DFT results

r2SCAN+rVV10 with HSE06 band edges run on monoclinic Al2Se3 (Cc, monoclinic), fluorine substitutional on selenium (F_Se), site 4a at 0.14 0.42 0.36 (remark: further charges may be stable) finished: E(+/−) - E_VBM = 2.07 eV, E_CBM - E(+/−) = 0.90 eV
r2SCAN with HSE06 band edges run on monoclinic ZrO2 (P2_1/c, monoclinic), boron substitutional on oxygen (B_O), site 4e at 0.43 0.17 0.66 (remark: further charges may be stable) finished: E(3+/+) - E_VBM = 3.60 eV, E_CBM - E(3+/+) = 1.61 eV, E_CBM - E(+/0) = 0.90 eV, E(0/−) - E_VBM = 4.34 eV, E_CBM - E(0/−) = 0.86 eV, E(−/3−) - E_VBM = 4.57 eV
DD-RSH-CAM run on double perovskite Sr2MgMoO6 (I4/m, tetragonal), magnesium on the strontium site (Mg_Sr) finished: E(3+/2+) - E_VBM = 1.61 eV, E_CBM - E(3+/2+) = 3.03 eV, E(2+/0) - E_VBM = 2.06 eV, E_CBM - E(2+/0) = 2.58 eV
hybrid DFT (HSE06) run on monoclinic Y2OS2 (P2_1/c, monoclinic), interstitial hydrogen (H_i) finished: E(+/−) - E_VBM = 1.99 eV, E_CBM - E(+/−) = 1.59 eV
hybrid DFT (HSE06) run on tetragonal CsNaTe (P4/nmm, tetragonal), tellurium vacancy (V_Te) (remark: further charges may be stable) finished: E(2+/+) - E_VBM = 1.14 eV, E_CBM - E(2+/+) = 1.75 eV, E(+/0) - E_VBM = 2.09 eV, E_CBM - E(+/0) = 0.81 eV
r2SCAN with HSE06 band edges run on rhombohedral ZnAlPSe (R3m, rhombohedral), selenium vacancy (V_Se) (remark: further charges may be stable) finished: E(2+/0) - E_VBM = 1.21 eV, E_CBM - E(2+/0) = 1.70 eV, E(0/−) - E_VBM = 2.33 eV, E_CBM - E(0/−) = 0.58 eV, E(−/2−) - E_VBM = 2.35 eV, E_CBM - E(−/2−) = 0.56 eV
r2SCAN with HSE06 band edges run on CaTiSiO5 (C2/c), Si on Ti's site finished: E(+/0) - E_VBM = 1.43 eV, E_CBM - E(+/0) = 3.26 eV
hybrid DFT (HSE06) run on monoclinic AgNb(PO4)2 (C2/m, monoclinic), nitrogen substitutional on oxygen (N_O), site 8j at 0.08 0.26 0.67 (remark: further charges may be stable) finished: E(0/−) - E_VBM = 0.65 eV, E_CBM - E(0/−) = 2.35 eV
hybrid DFT (HSE06) run on monoclinic AgInW2O8 (P2/c, monoclinic), fluorine substitutional on oxygen (F_O), site 4g at 0.37 0.4 0.45 (remark: further charges may be stable) finished: E(+/0) - E_VBM = 2.70 eV, E_CBM - E(+/0) = 0.82 eV
r2SCAN with HSE06 band edges run on zinc blende GaP, gallium vacancy (V_Ga) (remark: further charges may be stable) finished: E(3+/+) - E_VBM = 0.31 eV, E_CBM - E(3+/+) = 1.95 eV, E(2−/3−) - E_VBM = 1.35 eV, E_CBM - E(2−/3−) = 0.92 eV
hybrid DFT (HSE06) run on hexagonal RbMgF3 (P6_3/mmc, hexagonal), lithium substitutional on magnesium (Li_Mg), site 4f at 1/3 2/3 0.65 (remark: further charges may be stable) finished: E(0/−) - E_VBM = 1.53 eV, E_CBM - E(0/−) = 7.76 eV
r2SCAN with HSE06 band edges run on enargite-type Cu3PSe4, interstitial hydrogen (H_i) finished: E(+/−) - E_VBM = 0.38 eV, E_CBM - E(+/−) = 0.69 eV
hybrid DFT (HSE06) run on ordered Hf0.5Zr0.5O2 (P2_1, monoclinic), hydrogen substitutional on oxygen (H_O), site 2a at 0.43 0.14 0.37 (remark: further charges may be stable) finished: E(+/−) - E_VBM = 4.96 eV, E_CBM - E(+/−) = 0.78 eV
DD-RSH-CAM run on BaAu2P4 (Fddd), S on P's site finished: E(+/0) - E_VBM = 0.64 eV, E_CBM - E(+/0) = 0.01 eV
hybrid DFT (HSE06) run on cubic ordered Ge0.125Si0.875 (P-43m, cubic), boron substitutional on germanium (B_Ge) finished: E(0/−) - E_VBM = 0.05 eV, E_CBM - E(0/−) = 0.92 eV
r2SCAN with HSE06 band edges run on CaSc2S4 (Pnma), Cl on S's site, site 4c at 0.47 0.25 0.28 finished: E(+/0) - E_VBM = 2.24 eV, E_CBM - E(+/0) = 0.02 eV
r2SCAN+rVV10 with HSE06 band edges run on Rb2YScTe4 (P2/m), F on Te's site, site 2m at 0.24 0 0.7 finished: E(+/0) - E_VBM = 1.70 eV, E_CBM - E(+/0) = 0.06 eV
hybrid DFT (HSE06) run on hexagonal La3ZnAlS7 (P6_3, hexagonal), nitrogen substitutional on sulfur (N_S), site 2b at 1/3 2/3 0.78 finished: E(3+/0) - E_VBM = 0.45 eV, E_CBM - E(3+/0) = 2.86 eV, E(0/−) - E_VBM = 0.53 eV, E_CBM - E(0/−) = 2.78 eV
r2SCAN with HSE06 band edges run on T-YTaO4 (I4_1/a, tetragonal), yttrium self-interstitial (Y_i) (remark: further charges may be stable) finished: E(3+/2+) - E_VBM = 3.98 eV, E_CBM - E(3+/2+) = 2.07 eV, E(2+/+) - E_VBM = 4.24 eV, E_CBM - E(2+/+) = 1.81 eV
DD-RSH-CAM run on monoclinic ordered SnTe0.5S1.5 (C2/m, monoclinic), aluminum substitutional on tin (Al_Sn), site 4i at 0.25 0 0.5 finished: E(+/0) - E_VBM = 0.03 eV, E_CBM - E(+/0) = 1.19 eV, E(0/−) - E_VBM = 0.42 eV, E_CBM - E(0/−) = 0.81 eV
DD-RSH-CAM run on monoclinic Pb2Ti3O8 (C2/m, monoclinic), niobium substitutional on titanium (Nb_Ti), site 4h at 0 0.26 0.5 (remark: further charges may be stable) finished: E(+/0) - E_VBM = 2.70 eV
DD-RSH-CAM run on orthorhombic In2O3 (Pbcn, orthorhombic), carbon substitutional on oxygen (C_O), site 8d at 0.15 0.39 0.4 (remark: further charges may be stable) finished: E(+/0) - E_VBM = 3.35 eV, E_CBM - E(+/0) = 0.01 eV
hybrid DFT (HSE06) run on orthorhombic Ca2SiS4 (Pnma, orthorhombic), vanadium substitutional on calcium finished: E(+/0) - E_VBM = 1.15 eV, E_CBM - E(+/0) = 3.10 eV
r2SCAN with HSE06 band edges run on HgCd2O3 (R-3m), Li on Cd's site finished: E(0/−) - E_VBM = 0.15 eV, E_CBM - E(0/−) = 1.17 eV